DFT results

With r2SCAN, we obtain for RuRhAl2 (Fm-3m) a volume of the conventional unit cell of 210.8 Å³, a number of atoms in the cell of 16 and a volume per atom of 13.17 Å³.
With r2SCAN, we obtain for ZrSnF6 (R-3) a volume of the conventional unit cell (hexagonal axes) of 499.9 Å³ and a number of formula units Z of 3.
Calculations on Ga2AlSb3 (I-4m2) with PBE yield a volume of the conventional unit cell (Z = 2) of 360.2 Å³.
With HSE06, we obtain for SrLa₂Nb₂O₉ (I4/mmm) a volume of the conventional unit cell of 389.4 Å³ and a number of atoms in the cell of 28.
With PBE+D3(BJ), we obtain for HfZrSe₂Te₂ (Pm) a volume of the conventional unit cell (6 atoms) of 159.0 Å³.
With r2SCAN, we obtain for Ru(SeO₃)₂ (P1̄) a volume of the conventional unit cell (Z = 1) of 130.0 Å³ and a volume per atom of 14.44 Å³.
With PET-OMat-S+D3(BJ) (machine-learned potential), we obtain for Li4CaSb2 (R-3m) a volume of the conventional unit cell (hexagonal axes) of 428.2 Å³ and a number of formula units Z of 3.
Calculations on antiperovskite Sr₃GeO (Pnma) with r2SCAN yield a volume of the conventional unit cell of 515.6 Å³ and a number of formula units Z of 4.
With HSE12, we obtain for BaCaO₂ (P4/mmm) a volume of the conventional unit cell of 71.44 Å³, a number of formula units Z of 1 and a volume per atom of 17.86 Å³.
Calculations on ZrNiSi₂ (Pmm2) with PBEsol yield a volume of the conventional unit cell of 236.2 Å³ and a number of formula units Z of 4.
With PBEsol, we obtain for Cd₅S₂Se₃ (R3̄m) a volume of the conventional unit cell (hexagonal axes) of 636.2 Å³ and a number of formula units Z of 3.
With HSE06, we obtain for Mg₃Sc₆Hf₂Ti (Cmmm) a volume of the conventional unit cell of 555.5 Å³ and a number of formula units Z of 2.